DFT results

Task: estimate the r2SCAN result for Ag2ZnSnH8 (P3m1).
Answer: cell volume V (Z = 1) 178.2 Å³

Q: What does r2SCAN give for intermetallic Ta5Cr (P4/mmm)?
A: The cell volume V (6 atoms) is 101.7 Å³.

Task: estimate the r2SCAN+D3(BJ) result for Ge3H12GaN (R3m).
Answer: cell volume V (hexagonal axes, Z = 3) 633.5 Å³ and volume per atom 12.42 Å³

Q: What does PBEsol give for intermetallic NiZn (Pmma)?
A: The cell volume V is 91.84 Å³, the number of atoms in the cell is 8 and the volume per atom is 11.48 Å³.

Q: What does N12 give for intermetallic Hf2ZnGa (Amm2)?
A: The cell volume V is 142.9 Å³ and the number of atoms in the cell is 8.

Q: What does GFN1-xTB (tight binding) give for Sn5Si2Ge3 (R3m)?
A: The cell volume V (hexagonal axes, 30 atoms) is 845.7 Å³.

Q: What does r2SCAN give for NaZn4Sb3 (sodium zinc antimonide) (P63/mmc)?
A: The cell volume V (16 atoms) is 396.8 Å³.

Q: What does r2SCAN give for MgCdZn2S4 (magnesium cadmium zinc sulfide) (P-42m)?
A: The cell volume V (8 atoms) is 173.6 Å³.

Task: estimate the r2SCAN result for intermetallic ThIrPb (P-62m).
Answer: cell volume V (Z = 3) 212.0 Å³ and volume per atom 23.56 Å³

Task: estimate the PBEsol result for Ca4CCl4 (I4/mmm).
Answer: cell volume V 380.2 Å³ and number of atoms in the cell 18

Q: What does r2SCAN give for NaLi7I8 (sodium lithium iodide) (Fm-3m)?
A: The cell volume V is 1800 Å³, the number of formula units Z is 4 and the volume per atom is 28.13 Å³.

Q: What does LDA give for MgSnO2 (magnesium tin oxide) (Imma)?
A: The cell volume V (16 atoms) is 256.6 Å³.

Task: estimate the r2SCAN result for Pt2Ti2GeSi (Pm).
Answer: cell volume V 412.3 Å³, number of formula units Z 4 and volume per atom 17.18 Å³

Q: What does r2SCAN+D4 give for NdB (neodymium boride) (R-3m)?
A: The cell volume V (hexagonal axes, Z = 6) is 227.9 Å³ and the volume per atom is 18.99 Å³.

Q: What does PBEsol give for Ni2In-type calcium fluoride?
A: The cell volume V (Z = 2) is 71.97 Å³.

Task: estimate the r2SCAN result for YZrSiO4(PO4) (I-4m2).
Answer: cell volume V 272.9 Å³, number of atoms in the cell 24 and volume per atom 11.37 Å³

Task: estimate the PBEsol result for YNi3P3 (yttrium nickel phosphide) (I4/mmm).
Answer: cell volume V (28 atoms) 397.6 Å³

Task: estimate the r2SCAN result for face-centered cubic gadolinium.
Answer: cell volume V 139.3 Å³ and number of atoms in the cell 4

Task: estimate the PBE result for Al3InZnMgO8 (Cm).
Answer: cell volume V 301.3 Å³ and number of atoms in the cell 28

Task: estimate the PET-OMAD-S (machine-learned potential) result for φ-In2Ag (I4/mcm).
Answer: cell volume V (Z = 4) 261.0 Å³

Q: What does MACE-MPA-0 (machine-learned potential) give for intermetallic YCoNi3Sn6 (Cm)?
A: The cell volume V is 430.7 Å³ and the number of formula units Z is 2.

Q: What does r2SCAN give for PrTlTe2 (praseodymium thallium telluride) (R-3m)?
A: The cell volume V (hexagonal axes, Z = 3) is 445.7 Å³.

Q: What does r2SCAN+U give for ZnFeO2F5 (Imma)?
A: The cell volume V (36 atoms) is 491.0 Å³ and the volume per atom is 13.64 Å³.

Task: estimate the optB86b-vdW result for NaHf3Te6 (P-3m1).
Answer: cell volume V 288.9 Å³ and number of formula units Z 1